* orthorhombic Ba$_4$FeIr$_2$O$_{10}$ (barium iron iridium oxide) (#36): hybrid DFT (HSE06) calculated least direct gap 0.58 eV
* NOF (P212121): hybrid DFT (HSE06) calculated least direct gap 5.15 eV, calculated band gap with spin-orbit coupling 4.91 eV
* triclinic CH$_4$O$_7$P$_2$Pu (#2): hybrid DFT (HSE06) calculated least direct gap 3.28 eV
* orthorhombic Sr$_3$SnSe$_4$ (strontium tin selenide) (#25): hybrid DFT (HSE06) calculated least direct gap 1.11 eV, calculated band gap with spin-orbit coupling 1.05 eV, calculated least direct gap with spin-orbit coupling 1.07 eV